Simulation summary

* YMgCrS4 [Imma, no. 74], calculated at 600 K: DFT (r2SCAN) frequency below which heat is carried (50%) 47 cm-1, frequency below which heat is carried (90%) 146 cm-1
* Cr (100) (Im-3m) contact to Cu2CdSnTe4 (001) (I-42m): r²SCAN+rVV10 with HSE06 band edges (remark: this method failed a lab check: a barrier's change between two metals on one substrate) electron barrier 0.147 eV, hole barrier 0.365 eV
* Li2Yb5O4(BO3)3 [P2_1/m, no. 11]: DFT (r2SCAN) electron density of states mass 21 m_e, effective density of conduction states at 300 K 2.4e+21 per cm³, distance to the next conduction band of its spin 0.00 eV, distance to the conduction bottom of the other spin 0.04 eV, hole mass 19 m_e, hole density of states mass 7.9 m_e
* Sr3Nb2O8 [R-3m, no. 166]: HSEsol volume 15 Å³/atom